{"compound": "hexagonal Ti4ZnC3", "space_group": "#194", "method": "DFT-r2SCAN", "resistivity times mean free path along worst axis [×10⁻¹⁶ Ω m²]": 55.0}
{"compound": "Y6Ni2Zn", "space_group": "Immm", "method": "DFT-r2SCAN", "resistivity times mean free path along worst axis [×10⁻¹⁶ Ω m²]": 44.5}